{"formula": "potassium sulfide K2S", "sg": "#225", "xc": "DFT (LDA)", "incompressibility [GPa]": 24}
{"formula": "intermetallic Ti2Sn", "sg": "#194", "xc": "DFT-PBEsol", "incompressibility [GPa]": 125}